{"formula": "Hf4AlC2O", "sg": "P-6m2", "xc": "r²SCAN", "Hf 5d electron count per atom (filled states)": 2.8, "occupied Hf 5d band center relative to the Fermi level [eV]": -3.28, "Al 3p electron count per atom (filled states)": 2.2, "occupied Al 3p band center relative to the Fermi level [eV]": -2.29, "C 2p electron count per atom (filled states)": 3.3, "occupied C 2p band center relative to the Fermi level [eV]": -3.84}
{"formula": "CH5MnO4P", "sg": "Pnma", "xc": "r2SCAN+rVV10", "P 3p electron count per atom (filled states)": 1.2, "centre of gravity of the occupied P 3p states with respect to the top of the valence band [eV]": -6.75, "O 2p electron count per atom (filled states)": 5.1, "centre of gravity of the occupied O 2p states with respect to the top of the valence band [eV]": -4.93}
{"formula": "BaEr4Si5O17", "sg": "P21/m", "xc": "r²SCAN", "O 2p electron count per atom (filled states)": 5.1, "centre of gravity of the occupied O 2p states with respect to the top of the valence band [eV]": -2.25}
{"formula": "YTi4Ir5", "sg": "P4/mmm", "xc": "r²SCAN", "Y 4d electron count per atom (filled states)": 2.2, "occupied Y 4d band center relative to the Fermi level [eV]": -2.50, "Ti 3d electron count per atom (filled states)": 2.8, "occupied Ti 3d band center relative to the Fermi level [eV]": -3.42, "Ir 5d electron count per atom (filled states)": 8.0, "occupied Ir 5d band center relative to the Fermi level [eV]": -3.79}
{"formula": "TiRhPtGa", "sg": "I-4m2", "xc": "r²SCAN", "Ga 4s electron count per atom (filled states)": 1.2, "occupied Ga 4s band center relative to the Fermi level [eV]": -7.85, "Ga 4p electron count per atom (filled states)": 2.5, "occupied Ga 4p band center relative to the Fermi level [eV]": -4.27}
{"formula": "Sc2ZrAl2", "sg": "Cmcm", "xc": "r²SCAN", "Sc 3d electron count per atom (filled states)": 1.9, "occupied Sc 3d band center relative to the Fermi level [eV]": -1.33, "Zr 4d electron count per atom (filled states)": 3.2, "occupied Zr 4d band center relative to the Fermi level [eV]": -1.40, "Al 3p electron count per atom (filled states)": 2.4, "occupied Al 3p band center relative to the Fermi level [eV]": -2.26}
{"formula": "C4H5O4NS", "sg": "P-1", "xc": "r2SCAN+rVV10", "C 2p electron count per atom (filled states)": 2.6, "centre of gravity of the occupied C 2p states with respect to the top of the valence band [eV]": -4.61, "H 1s electron count per atom (filled states)": 0.6, "centre of gravity of the occupied H 1s states with respect to the top of the valence band [eV]": -5.17, "O 2p electron count per atom (filled states)": 4.6, "centre of gravity of the occupied O 2p states with respect to the top of the valence band [eV]": -3.64}
{"formula": "C3H6Cl4CuN2O", "sg": "P21/c", "xc": "r2SCAN+rVV10", "N 2p electron count per atom (filled states)": 3.1, "centre of gravity of the occupied N 2p states with respect to the top of the valence band [eV]": -6.59, "H 1s electron count per atom (filled states)": 0.4, "centre of gravity of the occupied H 1s states with respect to the top of the valence band [eV]": -7.56, "Cl 3p electron count per atom (filled states)": 5.4, "centre of gravity of the occupied Cl 3p states with respect to the top of the valence band [eV]": -2.51}